Co3 Nb4 Ni3 Ti2 [Pm, No. 6] was studied in DFT-HSE06, where its volume equals 13.5 Å³/atom.
D022 hafnium trialuminide was studied in r2SCAN+rVV10, where its calculated band gap equals 0.00 eV.
Pt12 Sn1 Y3 [P4/mmm, No. 123] was studied in DFT-r2SCAN, where its states at the Fermi level per eV per atom of its element (Y 4d) equals 0.18, its states at the Fermi level per eV per atom of its element (Pt 5d) equals 0.66, its states at the Fermi level per eV per atom of its element (Sn 5s) equals 0.031 and its states at the Fermi level per eV per atom of its element (Sn 5p) equals 0.22.
Within DFT-r2SCAN, the (10-10) Au1 Ge1 Y1 surface [P63mc, No. 186] (top layer AuGe, then 2 Y) is found to have a tensile surface stress averaged over directions of 1.6 N/m.